Computed values

[r2SCAN+rVV10 with HSE06 band edges] defect chalcopyrite CdAl2Te4 in I-4, interstitial aluminum, at the chemical potential limit most favorable to the defect (remark: further charges may be stable): E_f(q = +3, EF = E_VBM) = -1.81 eV, E_f(q = +2, EF = E_VBM) = -0.40 eV, E_f(q = +1, EF = E_VBM) = 1.18 eV, E_f(q = 0, EF = E_VBM) = 3.71 eV
[r2SCAN] tetragonal ErBi2O4I in P4/mmm, 300 K: v_median of heat carriers along the axis of smallest κ = 1.6 km/s, median lifetime of heat-carrying phonons along the direction of lowest thermal conductivity = 42 ps
[r2SCAN, against HSE06's band edges] tetragonal erbium vanadate in I41/a, interstitial sulfur atom (remark: 4f levels left out): donor transition level below the conduction band minimum = 1.57 eV, acceptor level above the VBM = 3.18 eV, depth ΔE of the deepest defect level from the closer of Ec and Ev = 2.08 eV
[r2SCAN+rVV10] orthorhombic manganese tin sulfide (MnSn2S3) in Pnma: nearest-neighbour bond length d(Mn–S) = 2.38 Å, nearest-neighbour bond length d(Sn–S) = 2.65 Å
[r2SCAN] tetragonal Hf3VIr12 intermetallic in P4/mmm: N_5d(EF) of Hf in states/(eV·Hf atom) = 0.19, N_3d(EF) of V in states/(eV·V atom) = 0.45, N_5d(EF) of Ir in states/(eV·Ir atom) = 0.58
[r2SCAN+SOC] cubic tricesium bismuthide in Fm-3m (remark: The undoped crystal's own electrons and holes change the coefficient by 10 μV/K or more up to 10¹⁸ per cm³ at 600 K and up to 10¹⁹ at 900 K, and the second set's often at heavier doping and lower temperature too. Those values, of which some even have their sign reversed, hang on the gap, and on giving electrons and holes the same relaxation time. r2SCAN usually makes a gap too narrow. HSE06 gives these bands a gap of 0.54 eV): σ/τ at zero doping and T = 600 K = 0.016 ×10¹⁸ per Ω m s, σ/τ at zero doping and T = 900 K = 0.20 ×10¹⁸ per Ω m s
[PBE0] alpha-beryllium monoxide, fluorine atom occupying an oxygen lattice site neighboring a beryllium-site vacancy: binding energy for (F_O–V_Be)²⁺ formed from F_O⁺ + V_Be⁺ (positive if bound) = 0.27 eV, binding energy for (F_O–V_Be)⁺ formed from F_O⁺ + V_Be⁰ (positive if bound) = 1.22 eV, binding energy for (F_O–V_Be)⁰ formed from F_O⁺ + V_Be⁻ (positive if bound) = 1.83 eV, binding energy for (F_O–V_Be)⁻ formed from F_O⁺ + V_Be²⁻ (positive if bound) = 2.44 eV, binding energy for (F_O–V_Be)³⁻ formed from F_O⁻ + V_Be²⁻ (positive if bound) = -0.19 eV
[r2SCAN] monoclinic ordered Zr1.5Ti0.5MoN3 in C2/m: average volume per atom = 11 Å³ per atom
[r2SCAN] orthorhombic potassium iron selenide (KFe2Se3) in Cmcm: K-site Vzz = 0.32 ×10²¹ V/m², quadrupole asymmetry parameter for potassium = 0.09, magnitude of the K quadrupole coupling constant = 0.466 MHz, maximum potassium nuclear quadrupole resonance (NQR) frequency = 0.233 MHz, Fe-site Vzz = 3.37 ×10²¹ V/m², quadrupole asymmetry parameter for iron = 0.50
[r2SCANh] rhombohedral iron indium fluoride (FeInF6) in R-3 (remark: not the ground state): average volume per atom = 14 Å³ per atom
[r2SCAN] orthorhombic La4Co2Ag intermetallic in Cmcm: average volume per atom = 27 Å³ per atom
[r2SCAN] orthorhombic PdGeS in Pca21: average vibrational frequency of the palladium atoms = 169 1/cm, average vibrational frequency of the germanium atoms = 187 1/cm, average vibrational frequency of the sulfur atoms = 284 1/cm